DFT results

## AgO6TeTi in C2/c
r2SCAN meta-GGA results
F_vib(50 K): 70 meV atom⁻¹
F_vib(100 K): 68 meV atom⁻¹
F_vib(200 K): 59 meV atom⁻¹
F_vib(298 K): 43 meV atom⁻¹
F_vib(600 K): -41 meV atom⁻¹
F_vib(1000 K): -207 meV atom⁻¹

## Heusler Co2ZrSn in Fm-3m
r2SCAN meta-GGA results
F_vib(50 K): 32 meV atom⁻¹
F_vib(100 K): 29 meV atom⁻¹
F_vib(200 K): 13 meV atom⁻¹
F_vib(298 K): -15 meV atom⁻¹
F_vib(600 K): -142 meV atom⁻¹
F_vib(1000 K): -370 meV atom⁻¹

## GaTaO4 in C2/m
r2SCAN meta-GGA results
F_vib(50 K): 71 meV atom⁻¹
F_vib(100 K): 70 meV atom⁻¹
F_vib(200 K): 62 meV atom⁻¹
F_vib(298 K): 46 meV atom⁻¹
F_vib(600 K): -36 meV atom⁻¹
F_vib(1000 K): -201 meV atom⁻¹

## AlBa2ScSe5 in Cmc2_1
r2SCAN+rVV10 results
F_vib(50 K): 27 meV atom⁻¹
F_vib(100 K): 22 meV atom⁻¹
F_vib(200 K): -1 meV atom⁻¹
F_vib(298 K): -36 meV atom⁻¹
F_vib(600 K): -183 meV atom⁻¹
F_vib(1000 K): -439 meV atom⁻¹

## Co2GeS4 in Fd-3m
r2SCAN meta-GGA results
F_vib(50 K): 41 meV atom⁻¹
F_vib(100 K): 39 meV atom⁻¹
F_vib(200 K): 27 meV atom⁻¹
F_vib(298 K): 4 meV atom⁻¹
F_vib(600 K): -107 meV atom⁻¹
F_vib(1000 K): -313 meV atom⁻¹

## AgF6Mn in P-1
r2SCAN+U results
F_vib(50 K): 55 meV atom⁻¹
F_vib(100 K): 53 meV atom⁻¹
F_vib(200 K): 40 meV atom⁻¹
F_vib(298 K): 19 meV atom⁻¹
F_vib(600 K): -83 meV atom⁻¹
F_vib(1000 K): -276 meV atom⁻¹

## K2Mn(SO4)2·2H2O in P-1
r2SCAN+U results
F_vib(50 K): 130 meV atom⁻¹
F_vib(100 K): 128 meV atom⁻¹
F_vib(200 K): 118 meV atom⁻¹
F_vib(298 K): 103 meV atom⁻¹
F_vib(600 K): 25 meV atom⁻¹
F_vib(1000 K): -126 meV atom⁻¹

## Ba4Ga4SnSe12 in P-421c
r2SCAN+rVV10 results
F_vib(50 K): 24 meV atom⁻¹
F_vib(100 K): 17 meV atom⁻¹
F_vib(200 K): -8 meV atom⁻¹
F_vib(298 K): -45 meV atom⁻¹
F_vib(600 K): -202 meV atom⁻¹
F_vib(1000 K): -470 meV atom⁻¹

## O4Sn3 in P4_2/mbc
r2SCAN meta-GGA results
F_vib(50 K): 55 meV atom⁻¹
F_vib(100 K): 52 meV atom⁻¹
F_vib(200 K): 39 meV atom⁻¹
F_vib(298 K): 18 meV atom⁻¹
F_vib(600 K): -85 meV atom⁻¹
F_vib(1000 K): -279 meV atom⁻¹

## NASICON-type KO12P3Sn2
r2SCAN meta-GGA results
F_vib(50 K): 90 meV atom⁻¹
F_vib(100 K): 88 meV atom⁻¹
F_vib(200 K): 80 meV atom⁻¹
F_vib(298 K): 65 meV atom⁻¹
F_vib(600 K): -13 meV atom⁻¹
F_vib(1000 K): -167 meV atom⁻¹

## BrLuO in P4/nmm
r2SCAN+rVV10 results
F_vib(50 K): 44 meV atom⁻¹
F_vib(100 K): 39 meV atom⁻¹
F_vib(200 K): 21 meV atom⁻¹
F_vib(298 K): -7 meV atom⁻¹
F_vib(600 K): -133 meV atom⁻¹
F_vib(1000 K): -357 meV atom⁻¹

## Ag2La2O2SeTe in P4mm
r2SCAN meta-GGA results
F_vib(50 K): 30 meV atom⁻¹
F_vib(100 K): 24 meV atom⁻¹
F_vib(200 K): 1 meV atom⁻¹
F_vib(298 K): -33 meV atom⁻¹
F_vib(600 K): -180 meV atom⁻¹
F_vib(1000 K): -434 meV atom⁻¹